compound & symmetry & method & unit cell volume [Å³] & number of atoms in the cell \\
\hline
In2CoNi9 & P4/mmm & DFT (r2SCAN) & 144.2 & 12 \\